Simulation summary

In the lab, PtBr2 (phase not stated) shows a density of 6.65 g/cm³ (298 K) and a cohesive energy of 2.96 eV per atom (heats of formation). r2SCAN+rVV10 predicts that platinum(II) bromide (Immm) has a volumetric mass density of 7.30 g/cm³ and an energy of cohesion of 3.25 eV/atom.
r2SCAN predicts that cubic perovskite AgNiF3 (Pm-3m) has a maximum local magnetic moment of 1.67 μ_B, a saturation magnetisation μ_0M_s of 0.00 T and an energetic preference for ferromagnetism over the lowest-lying alternative ordering of -125 meV per magnetic atom.